First-principles data

CuAlO2 (R-3m) by DFT-r2SCAN => unit cell volume (hexagonal axes) 110.8 Å³, number of formula units Z 3
cubic Ta₃Nb₄Mo (Im-3m) by DFT-PBEsol => volume of the conventional unit cell (Z = 2) 276.1 Å³
CsRb2Au2Br (Cmcm) by r2SCAN+rVV10 => cell volume V (Z = 4) 903.6 Å³
cubic Ba₂ThTcO₆ (Fm-3m) by DFT-r2SCAN => cell volume V (Z = 4) 632.8 Å³
tetragonal HfTiN₂ (P4/mmm) by DFT (LDA) => unit-cell volume 40.97 Å³, number of formula units Z 1
monoclinic Al₃P₂Sb (Cm) by r2SCAN+SOC => volume of the conventional unit cell (Z = 4) 557.6 Å³
tetragonal CuZn₂AlS₄ (I-42m) by DFT-r2SCAN => volume of the conventional unit cell (16 atoms) 303.5 Å³, volume per atom 18.97 Å³
monoclinic K₂CrS₃ (C2/c) by r2SCAN+rVV10 => conventional cell volume (24 atoms) 597.6 Å³